Simulation summary

MgHfSe<sub>3</sub> in Cmc2<sub>1</sub>; r²SCAN+rVV10 (remark: has imaginary modes); most imaginary phonon frequency -10 cm-1; highest phonon frequency 297 cm-1; highest longitudinal phonon frequency at gamma 297 cm-1
Ca<sub>3</sub>Cr<sub>2</sub>O<sub>8</sub> in C2; r²SCAN+U (remark: has imaginary modes); most imaginary phonon frequency -60 cm-1; highest phonon frequency 955 cm-1; highest longitudinal phonon frequency at gamma 941 cm-1
AgNiCo<sub>3</sub>O<sub>8</sub> in C2/m; r²SCAN+U (remark: has imaginary modes); most imaginary phonon frequency -110 cm-1
Ag<sub>2</sub>GeSe<sub>2</sub>S in Cmc2<sub>1</sub>; r²SCAN+rVV10 (remark: has imaginary modes); most imaginary phonon frequency -12 cm-1; highest phonon frequency 358 cm-1; highest longitudinal phonon frequency at gamma 358 cm-1
CsCuF<sub>4</sub> in I4/mcm; r2SCAN (remark: has imaginary modes); most imaginary phonon frequency -50 cm-1; highest phonon frequency 711 cm-1; highest longitudinal phonon frequency at gamma 711 cm-1
SrIn<sub>2</sub>TiF<sub>8</sub> in P2/m; r²SCAN+U+rVV10 (remark: has imaginary modes); most imaginary phonon frequency -73 cm-1; highest phonon frequency 686 cm-1; highest longitudinal phonon frequency at gamma 686 cm-1
WO(PO4) in C2/c; r²SCAN+U (remark: has imaginary modes); most imaginary phonon frequency -102 cm-1; highest phonon frequency 1202 cm-1; highest longitudinal phonon frequency at gamma 1194 cm-1
CaRuO<sub>3</sub> in P6<sub>3</sub>22; r2SCAN (remark: has imaginary modes); most imaginary phonon frequency -214 cm-1
YRuF<sub>6</sub> in C2/m; r2SCAN (remark: has imaginary modes); most imaginary phonon frequency -27 cm-1; highest phonon frequency 642 cm-1
ZrRuSi in P-62m; r2SCAN (remark: has imaginary modes); most imaginary phonon frequency -86 cm-1; highest phonon frequency 403 cm-1
Ca2MgFeO6 in C2/m; r²SCAN+U (remark: has imaginary modes); most imaginary phonon frequency -93 cm-1
Ti3MoN4 in Pm-3m; r2SCAN (remark: has imaginary modes); most imaginary phonon frequency -106 cm-1; highest phonon frequency 650 cm-1
AgTiVO<sub>5</sub> in C2/c; r2SCAN (remark: has imaginary modes); most imaginary phonon frequency -206 cm-1; highest phonon frequency 940 cm-1
BiInS<sub>2</sub> in R-3m; r²SCAN+rVV10 (remark: has imaginary modes); most imaginary phonon frequency -49 cm-1; highest phonon frequency 342 cm-1
InGaCl<sub>4</sub> in Pnma; r²SCAN+rVV10 (remark: has imaginary modes); most imaginary phonon frequency -17 cm-1; highest phonon frequency 396 cm-1; highest longitudinal phonon frequency at gamma 396 cm-1
CaYO<sub>2</sub>(O<sub>2</sub>) in Cm; r2SCAN (remark: has imaginary modes); most imaginary phonon frequency -33 cm-1
Mn<sub>3</sub>FeAl<sub>4</sub> in P4/mmm; r2SCAN (remark: has imaginary modes); most imaginary phonon frequency -79 cm-1; highest phonon frequency 375 cm-1
Cu<sub>2</sub>TiF<sub>8</sub> in C2/m; r²SCAN+rVV10 (remark: has imaginary modes); most imaginary phonon frequency -111 cm-1; highest phonon frequency 726 cm-1; highest longitudinal phonon frequency at gamma 726 cm-1
SeS in Fddd; r²SCAN+rVV10 (remark: has imaginary modes); most imaginary phonon frequency -53 cm-1; highest phonon frequency 395 cm-1
Sr<sub>4</sub>MnTaO<sub>8</sub> in Cmmm; r²SCAN+U (remark: has imaginary modes); most imaginary phonon frequency -94 cm-1; highest phonon frequency 841 cm-1
Ca<sub>3</sub>Cu<sub>2</sub>O<sub>4</sub>F<sub>2</sub> in I4/mmm; r2SCAN (remark: has imaginary modes); most imaginary phonon frequency -135 cm-1; highest phonon frequency 699 cm-1; highest longitudinal phonon frequency at gamma 699 cm-1
Sr<sub>3</sub>FeTiO<sub>7</sub> in I4mm; r²SCAN+U (remark: has imaginary modes); most imaginary phonon frequency -416 cm-1
Sr<sub>2</sub>YFe<sub>2</sub>AlO<sub>7</sub> in Ima2; r²SCAN+U (remark: has imaginary modes); most imaginary phonon frequency -21 cm-1; highest phonon frequency 873 cm-1; highest longitudinal phonon frequency at gamma 869 cm-1